Q: What does MACE-MPA-0 (machine-learned potential) give for CoNi3Ag2 (space group P2/m)?
A: The unit-cell volume is 80.20 Å³, the number of formula units Z is 1 and the volume per atom is 13.37 Å³.